Compound & Space group & System & Method & Remark & Result \\
\hline
Sr4MnPdO8 & Cmmm & - & r2SCAN+U & - & ρλ along the worst axis 334 ×10⁻¹⁶ Ω m²; spin polarisation of the current 74 % \\
Cu4 Pa1 Pd1 & F-43m & - & r²SCAN & - & real part of the dielectric function at 633 nm 9.1; imaginary part of the dielectric function at 633 nm 18 \\
Co1 Ni1 Sn1 Zr1 & F-43m & Fe dopant on a Co site (Fe_Co), 1 in 8 & r2SCAN+rVV10 & - & spin polarization near the Fermi level -52.70 %; net magnetic moment of the simulation cell (spin only) 14.5 Bohr magnetons; highest spin moment of any atom 1.986 Bohr magnetons \\
Ag2ZnF8 & P21/c & at 300 K & r²SCAN & - & median heat-carrier speed in the most thermally conductive direction 1.5 km s⁻¹; median lifetime of heat-carrying phonons along the direction of highest thermal conductivity 5.5 ps \\
Ba2 O2 Sb3 Sr4 & I4/mmm & - & r2SCAN+rVV10 & - & Ba 5d PDOS at EF (states/eV/Ba atom) 0.21; Sr 4d PDOS at EF (states/eV/Sr atom) 0.14; Sb 5s PDOS at EF (states/eV/Sb atom) 0.003; Sb 5p PDOS at EF (states/eV/Sb atom) 1.33; O 2p PDOS at EF (states/eV/O atom) 0.089 \\
Na2Ba2UO2S4 & P-1 & Mg on Na's site & r2SCAN with HSE06 band edges & further charges may be stable & 300 K emission peak width (FWHM) for capture of a VBM hole by the 0 charge state 0.42 eV \\
rock salt radium sulphide & - & - & r2SCAN+rVV10 & - & theoretical band-gap energy 2.68 eV \\
CaGe4O9 & C2 & -1% biaxial strain in the (010) plane & PBE0-1/3 & - & theoretical smallest direct gap 6.843 eV \\
AgSb & Cmcm & - & rSCAN & - & DOS within ~0.2 eV of EF 0.451 states/eV per atom; average vF 9.649 10⁵ m/s \\
In1 Mg1 Sc1 & P6_3/mmc & - & r²SCAN & - & rigidity modulus 44.2 GPa; tensile modulus 107 GPa; ν 0.21; density 4.58 g/cm3; bulk modulus 62.5 GPa; elastic anisotropy index Aᵁ 0.02 \\
F8 Hg1 K6 & R-3 & - & r²SCAN & - & distance to the convex hull 36 meV/atom; E_coh 3.49 eV atom⁻¹; density 3.63 g/cm3; energy of formation including the spin-orbit interaction -2.647 eV atom⁻¹ \\
Ca2 Ga4 Ge1 Zn3 & P-4m2 & - & r²SCAN & - & ρλ along the worst axis 110 ×10⁻¹⁶ Ω m² \\